TaW4N5 (P-6m2, no. 187) / PET-OMat-S (machine-learned potential) / unit cell volume (10 atoms) 104.9 Å³ / volume per atom 10.49 Å³
MgCu2Cd (Fm-3m) / DFT (LDA) / unit cell volume 230.1 Å³ / number of formula units Z 4
strontium orthogermanate (Sr2GeO4) (P21/m, no. 11) / AM05 / unit cell volume (Z = 2) 224.5 Å³ / volume per atom 16.04 Å³
RhCu2Al3 (P-3m1, no. 164) / DFT-PBEsol / unit cell volume 77.91 Å³ / number of atoms in the cell 6 / volume per atom 12.99 Å³
Cd2ZnS2Se (Cmc21, no. 36) / Stillinger-Weber (force field) / unit cell volume (Z = 4) 578.2 Å³ / volume per atom 24.09 Å³
IrCuAl2 (P-6m2, no. 187) / DFT (r2SCAN) / unit cell volume (Z = 1) 55.35 Å³
Ca9Sb2(BO3)3As (P63/mcm, no. 193) / DFT (r2SCAN) / unit cell volume 853.9 Å³ / number of formula units Z 2
FeScTaO5 (Cmc21) / r2SCAN+U / unit cell volume (Z = 4) 411.8 Å³ / volume per atom 12.87 Å³